Crystal; Space group; Functional; Result
Nb2Ti2W2Zn; I4/mmm; r²SCAN; "unit cell volume (Z = 2) 229.2 Å³; volume per atom 16.37 Å³"
vacancy-ordered double perovskite cesium tellurium bromide; Fm-3m; HSE06; unit cell volume (Z = 4) 1408 Å³
B2Co2MgNi; P6222; r²SCAN; "unit cell volume 174.4 Å³; number of atoms in the cell 18"
AgF5GaLi; C2/c; r²SCAN; "unit cell volume 403.2 Å³; number of atoms in the cell 32"
platinum; R-3m; r²SCAN; "unit cell volume (hexagonal axes) 138.3 Å³; number of atoms in the cell 9"
AsLa2Te; P4/mmm; r2SCAN+rVV10; unit cell volume (4 atoms) 126.4 Å³
HfO4W; Pmmm; PBEsol; "unit cell volume 141.0 Å³; number of atoms in the cell 12"
CMn2Mo3; I4/mmm; r²SCAN; unit cell volume (12 atoms) 162.6 Å³
Sr6Ir3ZnCd2; Cm; HSE06; "unit cell volume 845.1 Å³; number of atoms in the cell 24; volume per atom 35.21 Å³"
HfSe8W3; P1; PBE; "unit cell volume 246.6 Å³; number of formula units Z 1; volume per atom 20.55 Å³"
La2Pt3Pb2Bi2; I-4m2; r2SCAN+rVV10; "unit cell volume 483.5 Å³; number of formula units Z 2; volume per atom 26.86 Å³"
ZrIr2SiGe; I4mm; r²SCAN; unit cell volume (30 atoms) 482.2 Å³